HSE06 hybrid DFT predicts that MoZnAl2 [I-4m2, tetragonal] has a lowest optical phonon at the zone centre (negative if imaginary) of 159.9 cm⁻¹. PET-OMAD-S (machine-learned potential) gives Ag2GeS3 [Imm2, orthorhombic] a lowest optical phonon at the zone centre (negative if imaginary) of 35.50 cm⁻¹. HSE12s+SOC gives Ba2TlSbO6 [I4/m, tetragonal] a lowest optical phonon at the zone centre (negative if imaginary) of 38.76 cm⁻¹. MACE-MPA-0 (machine-learned potential) predicts that ordered Ta0.5Nb0.5Mo4 [Cmmm, orthorhombic] (+1% biaxial strain parallel to (001)) has a lowest optical phonon at the zone centre (negative if imaginary) of 105.2 cm⁻¹.